Simulation summary

- Sc2MnPdC in P4/mmm: r2SCAN ε_2 at 3 eV excluding the intraband (Drude) term 11, ε_2 at 5 eV excluding the intraband (Drude) term 7.0
- Y4Rh2Pt in R-3m: r2SCAN ε_2 at 0.5 eV excluding the intraband (Drude) term 52, ε_2 at 0.75 eV excluding the intraband (Drude) term 38, ε_2 at 1 eV excluding the intraband (Drude) term 28, ε_2 at 1.25 eV excluding the intraband (Drude) term 23, ε_2 at 1.5 eV excluding the intraband (Drude) term 21, ε_2 at 2 eV excluding the intraband (Drude) term 18
- ZrRhAl in P-62m: r2SCAN ε_2 at 0.5 eV excluding the intraband (Drude) term 76, ε_2 at 0.75 eV excluding the intraband (Drude) term 30, ε_2 at 1 eV excluding the intraband (Drude) term 26, ε_2 at 1.25 eV excluding the intraband (Drude) term 17, ε_2 at 1.5 eV excluding the intraband (Drude) term 21, ε_2 at 2 eV excluding the intraband (Drude) term 27
- TiIrZn3 in P21/m: r2SCAN ε_2 at 0.5 eV excluding the intraband (Drude) term 51, ε_2 at 0.75 eV excluding the intraband (Drude) term 47, ε_2 at 1 eV excluding the intraband (Drude) term 43, ε_2 at 1.25 eV excluding the intraband (Drude) term 41, ε_2 at 1.5 eV excluding the intraband (Drude) term 33, ε_2 at 2 eV excluding the intraband (Drude) term 26
- Hf₂SnP in P6₃/mmc, #194: r2SCAN ε_2 at 0.5 eV excluding the intraband (Drude) term 36, ε_2 at 0.75 eV excluding the intraband (Drude) term 34, ε_2 at 1 eV excluding the intraband (Drude) term 26, ε_2 at 1.25 eV excluding the intraband (Drude) term 23, ε_2 at 1.5 eV excluding the intraband (Drude) term 22, ε_2 at 2 eV excluding the intraband (Drude) term 19
- La₂IrPdC in P4/mmm, #123: r2SCAN ε_2 at 0.5 eV excluding the intraband (Drude) term 8.3, ε_2 at 0.75 eV excluding the intraband (Drude) term 6.1, ε_2 at 1 eV excluding the intraband (Drude) term 15, ε_2 at 1.25 eV excluding the intraband (Drude) term 18, ε_2 at 1.5 eV excluding the intraband (Drude) term 21, ε_2 at 2 eV excluding the intraband (Drude) term 17
- Ni₄Rh₃Cu in I4/mmm, #139: r2SCAN ε_2 at 3 eV excluding the intraband (Drude) term 12, ε_2 at 5 eV excluding the intraband (Drude) term 4.5
- Au₆Sn₂Ge in C2/m, #12: r2SCAN ε_2 at 0.5 eV excluding the intraband (Drude) term 103, ε_2 at 0.75 eV excluding the intraband (Drude) term 81, ε_2 at 1 eV excluding the intraband (Drude) term 60, ε_2 at 1.25 eV excluding the intraband (Drude) term 42, ε_2 at 1.5 eV excluding the intraband (Drude) term 31, ε_2 at 2 eV excluding the intraband (Drude) term 21
- LaTiN₂ in P4/nmm, #129: r2SCAN ε_2 at 0.5 eV excluding the intraband (Drude) term 2.5, ε_2 at 0.75 eV excluding the intraband (Drude) term 8.9, ε_2 at 1 eV excluding the intraband (Drude) term 28, ε_2 at 1.25 eV excluding the intraband (Drude) term 19, ε_2 at 1.5 eV excluding the intraband (Drude) term 14, ε_2 at 2 eV excluding the intraband (Drude) term 3.8
- CaYRu₂Si₄ in Pm, #6: r2SCAN ε_2 at 3 eV excluding the intraband (Drude) term 13, ε_2 at 5 eV excluding the intraband (Drude) term 8.6
- EuGa₄ in I4/mmm, #139: r2SCAN ε_2 at 0.5 eV excluding the intraband (Drude) term 57, ε_2 at 0.75 eV excluding the intraband (Drude) term 51, ε_2 at 1 eV excluding the intraband (Drude) term 34, ε_2 at 1.25 eV excluding the intraband (Drude) term 25, ε_2 at 1.5 eV excluding the intraband (Drude) term 25, ε_2 at 2 eV excluding the intraband (Drude) term 26
- holmium hexaboride in Pm3̄m, #221: r2SCAN ε_2 at 0.5 eV excluding the intraband (Drude) term 7.1, ε_2 at 0.75 eV excluding the intraband (Drude) term 2.1, ε_2 at 1 eV excluding the intraband (Drude) term 0.86, ε_2 at 1.25 eV excluding the intraband (Drude) term 0.50, ε_2 at 1.5 eV excluding the intraband (Drude) term 0.46, ε_2 at 2 eV excluding the intraband (Drude) term 0.48
- FeCo4 in I4/m: r2SCAN ε_2 at 3 eV excluding the intraband (Drude) term 19, ε_2 at 5 eV excluding the intraband (Drude) term 4.4
- ScCo4Cu in F-43m: r2SCAN ε_2 at 3 eV excluding the intraband (Drude) term 14, ε_2 at 5 eV excluding the intraband (Drude) term 8.6
- AuZn₁₃ in C2/m, #12: r2SCAN ε_2 at 3 eV excluding the intraband (Drude) term 13, ε_2 at 5 eV excluding the intraband (Drude) term 2.1
- YbCuAl in P6̄2m, #189: r2SCAN ε_2 at 3 eV excluding the intraband (Drude) term 11, ε_2 at 5 eV excluding the intraband (Drude) term 4.8
- EuIn₄ in C2/m, #12: r2SCAN ε_2 at 3 eV excluding the intraband (Drude) term 16, ε_2 at 5 eV excluding the intraband (Drude) term 3.5
- UScTc₂ in P4/mmm, #123: r2SCAN ε_2 at 3 eV excluding the intraband (Drude) term 26, ε_2 at 5 eV excluding the intraband (Drude) term 14
- CaY₂Zn₃ in P4/mmm, #123: r2SCAN ε_2 at 0.5 eV excluding the intraband (Drude) term 44, ε_2 at 0.75 eV excluding the intraband (Drude) term 21, ε_2 at 1 eV excluding the intraband (Drude) term 26, ε_2 at 1.25 eV excluding the intraband (Drude) term 19, ε_2 at 1.5 eV excluding the intraband (Drude) term 17, ε_2 at 2 eV excluding the intraband (Drude) term 13
- Ti₂MoNi in Fm3̄m, #225: r2SCAN ε_2 at 3 eV excluding the intraband (Drude) term 26, ε_2 at 5 eV excluding the intraband (Drude) term 11
- Ti₂Co₃ in I4/mmm, #139: r2SCAN ε_2 at 3 eV excluding the intraband (Drude) term 28, ε_2 at 5 eV excluding the intraband (Drude) term 9.1
- TiFe₂Al₅ in I4/mmm, #139: r2SCAN ε_2 at 3 eV excluding the intraband (Drude) term 15, ε_2 at 5 eV excluding the intraband (Drude) term 12
- Hf₃Ga₂Al₂ in Immm, #71: r2SCAN ε_2 at 0.5 eV excluding the intraband (Drude) term 40, ε_2 at 0.75 eV excluding the intraband (Drude) term 31, ε_2 at 1 eV excluding the intraband (Drude) term 27, ε_2 at 1.25 eV excluding the intraband (Drude) term 22, ε_2 at 1.5 eV excluding the intraband (Drude) term 22, ε_2 at 2 eV excluding the intraband (Drude) term 18
- La₆Mg₂₃Ru in Fm3̄m, #225: r2SCAN ε_2 at 3 eV excluding the intraband (Drude) term 10, ε_2 at 5 eV excluding the intraband (Drude) term 2.5